Simulation summary

* PbGeO4 [I4_1md]: PET-OMAD-S (machine-learned potential) (remark: doubtful: the cell is unstable against strain in DFT) bulk modulus B 151 GPa